Computed values

| formula | space group | system | method | remark | result | measured |
|---|---|---|---|---|---|---|
| tetragonal CaPb₄Se₅ | #87 | on the lattice of CaPb4S5 | DFT-HSE06 | - | theoretical band gap 1.3 eV | - |
| HgZnSSe | P3m1 | - | DFT-PBEsol | without LO-TO splitting | highest Γ-point phonon frequency 273 1/cm | - |
| monoclinic ordered Hf₀.₅Zr₀.₂₅Ti₀.₂₅Se₂ | #12 | - | rev-vdW-DF2 | - | V/N 25 Å³ per atom | - |
| AgAlGeTe4 | I-4 | - | r2SCAN+rVV10 and r2SCAN | - | electron polaron coupling constant α 0.259; electron polaron binding energy Ep 5.9 meV; conduction-band polaron mass 0.40 m_e; Fröhlich electron-phonon coupling parameter for holes 0.272; E_bind of the hole polaron 6.1 meV; polaron mass for holes 0.44 m_e | - |
| monoclinic Ta₅Cr | #12 | - | DFT-r2SCAN | without LO-TO splitting | highest Γ-point phonon frequency 238 1/cm | - |
| orthorhombic Ta₂Mn | #63 | - | DFT-r2SCAN | - | bare intraband plasma frequency ħω_p 4.90 eV; lowest unscreened intraband plasma energy over electric-field directions 3.60 eV; lowest plasmon excitation energy 22.03 eV; solar energy absorption of an opaque layer 39 %; daylight transmission at 10 nm thickness 13 %; hyperbolic window width 0.00 eV | - |
| InₓGa₁₋ₓN (x = 0.25)/In₀.₀₆₂₅Al₀.₃₁₂₅Ga₀.₆₂₅N interface, pseudomorphic on GaN(101̄0) | - | - | HSE06 with spin–orbit coupling | - | conduction-band offset (second layer minus the first layer) 0.748 eV; theoretical bandgap of the first layer 2.43 eV; theoretical bandgap of the second layer 3.43 eV | - |
| hexagonal Ti₃CoNi₂Ga₃ | #174 | - | DFT-r2SCAN | - | V/N 14 Å³ per atom | - |
| hexagonal La₃MnAl₃Ge₂ | #189 | - | DFT-r2SCAN | - | principal EFG component Vzz at the La site 7.69 ×10²¹ V/m²; quadrupole asymmetry parameter for lanthanum 0.32; absolute value of eQV_zz/h at the lanthanum nucleus 38.3 MHz; frequency of the uppermost La NQR line 8.12 MHz; principal EFG component Vzz at the Mn site -3.56 ×10²¹ V/m²; quadrupole asymmetry parameter for manganese 0.00 | - |
| trigonal Ac₃Ga₆O₁₄ | #150 | - | DFT-r2SCAN | - | total spin moment (SOC included) 0.98 μB per formula unit | - |
| CaRhIrP2 | P3221 | - | DFT-r2SCAN | - | electron mass m* in the basal (ab) plane 1.4 m_e; electron mass parallel to the c-axis 0.99 m_e | - |
| monoclinic K₂BeSnTe₄ | #15 | temperature: 300 | Boltzmann equation in PET-MAD, on a structure that the potential relaxed and DFT didn't | - | average lattice thermal conductivity at 300 K from the Boltzmann transport equation with a machine-learned potential 0.27 W m⁻¹ K⁻¹; lattice contribution to the thermal conductivity at 300 K, maximum over all directions (Boltzmann transport, machine-learnt potential) 0.31 W m⁻¹ K⁻¹; lowest directional lattice thermal conductivity at 300 K from the Boltzmann transport equation with a machine-learning interatomic potential 0.19 W m⁻¹ K⁻¹; κL,max/κL,min at 300 K (MLIP, BTE) 1.67; directionally averaged lattice thermal conductivity κL of the isotopically pure crystal at 300 K from the phonon BTE with an ML potential 0.27 W m⁻¹ K⁻¹; average phonon linewidth-to-frequency ratio at 300 K from the Boltzmann transport equation with a machine-learned interatomic potential 7.82 % | - |
| rhombohedral ScAlF₆ | #148 | temperature: 300 | DFT-r2SCAN | - | LTC in the direction of easiest heat flow at 300 K from the phonon Boltzmann equation at the r2SCAN level 6.72 W m⁻¹ K⁻¹; direction-averaged phonon thermal conductivity of the isotopically pure crystal at 300 K from the Boltzmann transport equation with r2SCAN 5.62 W m⁻¹ K⁻¹; relative weight of four-phonon processes in the scattering of heat-conducting phonons at 300 K (r2SCAN Boltzmann transport) 15.7 %; Λ50 at 300 K (phonon BTE, r2SCAN) 5.7 nm; phononic thermal conductivity κph parallel to the crystallographic a axis at 300 K from the BTE at the r2SCAN level 5.08 W m⁻¹ K⁻¹; κ_lat,b (300 K, BTE, r2SCAN) 5.08 W m⁻¹ K⁻¹ | - |
| tetragonal Cu₂HgI₄ | #111 | - | DFT-PBEsol | - | bulk modulus K 23 GPa | - |
| β-(AlₓGa₁₋ₓ)₂O₃ (x = 0.375)/β-AlₓIn₁₋ₓGaO₃ (x = 0.75) interface, pseudomorphic on β-Ga₂O₃(010) | - | - | a dielectric-dependent hybrid with spin–orbit coupling | this method failed a lab check: barrier for holes | valence-band offset (first layer minus the second layer) 0.001 eV | - |
| trigonal ZnGaON | #156 | - | DFT-r2SCAN | - | enthalpy of formation -1.1 eV/atom | - |
| monoclinic C₇H₅ClN₂O₃ | #14 | - | r2SCAN+rVV10 | - | formation energy relative to the convex hull 408 meV atom⁻¹; E_coh 4.94 eV/atom; theoretical density 1.76 g/cm^3 | - |
| monoclinic HfSnO₄ | #11 | - | sX-LDA | - | theoretical minimum vertical band gap 4.543 eV | - |
| monoclinic Ba₂Mg₃F₁₀ | #12 | missing Ba atom, site 4i at 0.11 0 0.72, in the growth that favours it most | r2SCAN with HSE06 band edges | further charges may be stable | formation energy ΔEf with the Fermi level at the center of the bandgap -2.28 eV | - |
| C5H5BrCuN3O2 | P21/c | - | r2SCAN+rVV10 | - | electron density-of-states effective mass 19 m_e; effective density of states in the conduction band at 300 K 2.1e+21 cm^-3; energy offset of the second conduction band from the first 0.00 eV; effective mass of a hole (m*h) 2.4 m_e; m*_DOS,h 3.4 m_e; effective density of states in the valence band at 300 K 1.6e+20 cm^-3 | - |
| monoclinic Na₃SbO₄ | #13 | - | DFT-r2SCAN | - | formation energy relative to the convex hull 0.0 meV atom⁻¹; E_coh 3.97 eV/atom; theoretical density 4.36 g/cm^3; spin-orbit-corrected formation energy per atom -1.825 eV/atom | Na3SbO4 (phase not stated): formation enthalpy -352 kcal/mol, or -1.91 eV/atom (298 K) |
| Fe6Si | R-3m | (0001) surface, ending in half a plane of Si over Fe | DFT-r2SCAN | - | work function φ 4.6 eV | - |
| monoclinic RaSc₂F₈ | #5 | - | DFT-r2SCAN | - | effective mass of holes at 6° to the bc-plane normal 8.1 m_e; hole effective mass along the b axis 20 m_e; hole band mass in a direction inclined at 6° to [001] 23 m_e | - |
| MgMn2Hg2Te5 | Imm2 | on the lattice of MgCd2Hg2Te5 | DFT-HSE06 | - | net magnetization 1.0 μB/atom | - |